According to DFT (r2SCAN), the (10-11) surface of CoRu3Sb9Te3 [R-3] (no spin) has a surface energy of 0.77 J/m².
According to EAM (force field), a (100)-oriented surface of FePtCu [Imm2, no. 44] (film thickness 6.7 Å) has a surface energy of 2.55 J/m².
According to r2SCAN+rVV10, the (0001) surface of PbSn2Te4 [R3m] has a surface energy of 0.19 J/m².
According to DFT (r2SCAN), the (100) surface of BiCuOSe [P4/nmm] has a surface energy of 0.49 J/m².
At the DFT (r2SCAN) level, a (100)-oriented surface of OsSbS [P2_1/c, no. 14] (top layer Sb, then Os) shows a surface energy of 1.35 J/m².
At the DFT-PBEsol level, a (110)-oriented surface of Er2Ir6B [Fm-3m, no. 225] shows a surface energy of 2.70 J/m².
At the SevenNet-0 (machine-learned potential) level, a (110)-oriented surface of RhGa4 [P-42_1c, no. 114] (film thickness 10.5 Å) (remark: doubtful: the cells may differ in a second way, such as a distortion that only some of them made, so their differences needn't come from the stated change) shows a surface energy of 0.57 J/m².
According to HSE12s, a (100)-oriented surface of Ta4Ga2N [Pbam, no. 55] (film thickness 7.2 Å) (remark: doubtful: it includes the strain energy of another functional's geometry) has a surface energy of 2.63 J/m².
According to DFT (r2SCAN), the (010) surface of Zr3Se4 [Cmmm] (remark: perhaps lowered by a distortion) has a surface energy of 0.47 J/m².
According to DFT-PBEsol, a (100)-oriented surface of Hg4ZnSe2Te3 [Imm2, no. 44] (film thickness 6.6 Å) has a surface energy of 0.22 J/m².
At the r2SCAN+rVV10 level, a (01-12)-oriented surface of Ba4CoO6 [R-3c, no. 167] (non-spin-polarized) shows a surface energy of 0.99 J/m².
At the DFT (r2SCAN) level, the (001) surface of CeIr2Si [I41/amd] (ending in Ir over Ce) shows a surface energy of 1.60 J/m².